Simulation summary

* WMnFeAl [No. 216], (1 1 0)-oriented surface, 4.1 Å thick: PBEsol+DMFT Sommerfeld coefficient γ 42.00 mJ/(mol K²)
* CMo$_2$ [No. 164]: PBEsol+DMFT Sommerfeld coefficient γ 3.633 mJ/(mol K²); vs lab value: CMo2 (alpha-CMo2, orthorhombic, Pbcn): Sommerfeld coefficient = 6.81 mJ/(mol K²) (polycrystal, nominal composition Mo0.65C0.35, calorimetry)
* LaCoNiAs$_2$, slab model of the (100) surface, ~8 Å thick, outermost La replaced by Pr: PBEsol+DMFT Sommerfeld coefficient γ 21.585 mJ/(mol K²)
* NbFe$_6$Ge$_4$Si$_2$ [No. 191]: PBEsol+DMFT Sommerfeld coefficient γ 160.3 mJ/(mol K²)
* hexagonal CoNiP: PBEsol+DMFT Sommerfeld coefficient γ 6.816 mJ/(mol K²)
* BaRuGa3 [I4mm]: PBEsol+DMFT Sommerfeld coefficient γ 7.705 mJ/(mol K²)
* CoNiAg [No. 156], in the unit cell of CoNiCu: PBEsol+DMFT Sommerfeld coefficient γ 40.71 mJ/(mol K²)
* VW$_2$ [No. 139], +4.5% [001]/[110] shear strain: PBEsol+DMFT Sommerfeld coefficient γ 3.546 mJ/(mol K²)
* NbNiCo4 [F-43m]: PBEsol+DMFT Sommerfeld coefficient γ 77.52 mJ/(mol K²)
* Pd$_5$Se [No. 12], (1 0 0)-oriented surface, 3.8 Å thick: PBEsol+DMFT Sommerfeld coefficient γ 20.952 mJ/(mol K²)
* NdPd2Ge2 [I4/mmm]: PBEsol+DMFT Sommerfeld coefficient γ 6.010 mJ/(mol K²)
* Ti$_3$VCo$_4$ [No. 123]: PBEsol+DMFT Sommerfeld coefficient γ 60.208 mJ/(mol K²)
* Ti$_4$O$_5$ [No. 87], (0 0 1)-oriented surface, 6.2 Å thick: PBEsol+DMFT Sommerfeld coefficient γ 20.682 mJ/(mol K²)
* Zr$_3$NbAl$_2$N$_2$ [No. 156]: PBEsol+DMFT Sommerfeld coefficient γ 8.616 mJ/(mol K²)
* V$_2$GaC [No. 194], (0001) in-plane biaxial strain of +3%: PBEsol+DMFT Sommerfeld coefficient γ 6.608 mJ/(mol K²)
* LaNiCuSi [No. 186]: PBEsol+DMFT Sommerfeld coefficient γ 6.720 mJ/(mol K²)
* fluorite-type NiSi$_2$: PBEsol+DMFT Sommerfeld coefficient γ 2.085 mJ/(mol K²)
* Co4CuPt3 [Cm]: PBEsol+DMFT Sommerfeld coefficient γ 142.00 mJ/(mol K²)
* Ba$_2$RuRhGe$_2$ [No. 115], +1% strain along the [100] axis, no transverse cell relaxation: PBEsol+DMFT Sommerfeld coefficient γ 8.568 mJ/(mol K²)
* RuSn [No. 221]: PBEsol+DMFT Sommerfeld coefficient γ 0.874 mJ/(mol K²)
* Ir$_3$Co [No. 187]: PBEsol+DMFT Sommerfeld coefficient γ 25.896 mJ/(mol K²)
* Ti$_6$O [No. 162], uniaxial [0001] strain of +2.4%: PBEsol+DMFT Sommerfeld coefficient γ 14.854 mJ/(mol K²)
* Ti$_2$Rh [No. 139]: PBEsol+DMFT Sommerfeld coefficient γ 3.690 mJ/(mol K²); vs lab value: Ti2Rh (phase not stated): Sommerfeld coefficient = 4.74 mJ/(mol K²) (low-temperature specific heat)
* TiIrFeGe [No. 119]: PBEsol+DMFT Sommerfeld coefficient γ 6.328 mJ/(mol K²)
* YFe$_2$CoC [No. 123]: PBEsol+DMFT Sommerfeld coefficient γ 27.030 mJ/(mol K²)
* Sr$_2$Ni$_2$S$_5$O [No. 38]: PBEsol+DMFT Sommerfeld coefficient γ 10.97 mJ/(mol K²)
* NbAuGa [No. 187]: PBEsol+DMFT Sommerfeld coefficient γ 5.142 mJ/(mol K²)
* V$_6$GaPd [No. 200]: PBEsol+DMFT Sommerfeld coefficient γ 64.536 mJ/(mol K²)
* TiGa$_2$ [No. 65]: PBEsol+DMFT Sommerfeld coefficient γ 2.940 mJ/(mol K²)
* Rh$_4$CuAl$_3$ [No. 166]: PBEsol+DMFT Sommerfeld coefficient γ 7.376 mJ/(mol K²)
* Ni$_2$P [No. 140], pressurized to 8 GPa: PBEsol+DMFT Sommerfeld coefficient γ 5.418 mJ/(mol K²)
* Cr6IrRh [Pm-3]: PBEsol+DMFT Sommerfeld coefficient γ 47.856 mJ/(mol K²)